DFT results

formula; space group; method; remark; result
Zr3Ti2VCu2; C2, #5; PBEsol; -; "unit cell volume 267.2 Å³; number of atoms in the cell 16; volume per atom 16.70 Å³"
Ta2WMn; P4/mmm, #123; MACE-MPA-0 (machine-learned potential); -; "volume of the unit cell (Z = 1) 63.47 Å³; volume per atom 15.87 Å³"
Nd2O2S; P-3m1, #164; r²SCAN; doubtful: the cell isn't fully relaxed; "unit cell volume 91.56 Å³; number of formula units Z 1"
HfTi5C3; P31m; SG4; -; "cell volume V (9 atoms) 121.8 Å³; volume per atom 13.53 Å³"
CaMn2Se4; Fd-3m, #227; PBEsol; not the ground state; unit cell volume (56 atoms) 1351 Å³
ScGa2AlN4; P3m1, #156; PET-OMAD-S (machine-learned potential); -; "unit cell volume (8 atoms) 94.67 Å³; volume per atom 11.83 Å³"
Ag6AsPS6; R3, #146; r²SCAN; -; volume of the conventional unit cell (hexagonal axes, 42 atoms) 899.1 Å³
MgZn3O4; Cm, #8; PBE; -; "volume of the unit cell 197.5 Å³; number of atoms in the cell 16; volume per atom 12.34 Å³"
PtPdNi2Si2; P3m1; LDA; -; cell volume (Z = 1) 76.74 Å³
Ba2Sb2O7; Imma, #74; r²SCAN; -; "unit cell volume 652.1 Å³; number of atoms in the cell 44"
BaInGaO4; Imma, #74; r²SCAN; -; volume of the unit cell (28 atoms) 410.5 Å³
Cu2SeTe; P-6m2, #187; PBEsol; -; "volume of the conventional unit cell 72.34 Å³; number of formula units Z 1"
LaAuZnGa2; I-4m2, #119; HSE12+SOC; -; "volume of the unit cell 202.6 Å³; number of formula units Z 2"
MgPt3O6; Cmmm; HSE06; -; "unit-cell volume 221.0 Å³; number of atoms in the cell 20"
La2Ni2O5; P4_2/m, #84; PBE; -; unit cell volume (18 atoms) 240.7 Å³
Y3Sb2Te; P-3m1; SG4; -; "volume of the unit cell 170.6 Å³; number of formula units Z 1"